Formula, Symmetry, Case, Method, p-type power factor maximised over carrier concentration at 600 K for a 10 fs scattering time [μW/(cm K²)], Doping-optimized p-type power factor along the most favorable axis at 600 K for a 10 fs scattering time [μW/(cm K²)], p-type power factor anisotropy at 600 K (best-axis peak over worst-axis value at the same doping)
ordered Cd0.8Zn0.2Se, R3m, "temperature: 600, bands: hse06, doping: 21", "Boltzmann transport at a constant relaxation time (r2SCAN's bands fitted to HSE06's, without spin-orbit coupling)", 28.0, 31.5, 1.5